DFT results

| crystal | space group | method | calculated band gap of the nonpolar reference structure [eV] |
|---|---|---|---|
| aluminium monoxycarbide | No. 33 | DFT (r2SCAN) | 3.73 |
| LaTiVO6 | No. 143 | DFT (r2SCAN) | 2.37 |